Calculated properties

Within r2SCAN meta-GGA, BaMn2O3 [Immm] is found to have a density of 5.85 g/cm³ and a cohesive energy of 5.08 eV/atom.
NbAuAl [Cmcm] was studied in r2SCAN meta-GGA, where its bulk modulus equals 177 GPa.
Within r2SCAN meta-GGA, YMnOs [Imma] is found to have a largest atomic moment of 3.55 μB, a magnetisation of 0.00 T, a size of the spin polarisation at Fermi level of 0.0 % and a lead of parallel spins over the best other order of -82 meV per magnetic atom.
Sr14C38P7 [P-3] (wavelength: 633, thickness: 10) was studied in r²SCAN+rVV10, where its least plasma energy over polarisations equals 0.33 eV, its ratio of the second-greatest to the greatest of the three principal plasma energies equals 1, its width of the clear window above the lowest plasmon equals 0.00 eV, its reflectance at 633 nm equals 19 %, its plasmonic quality −ε1/ε2 at 633 nm equals 0.00 and its lightness L* equals 53.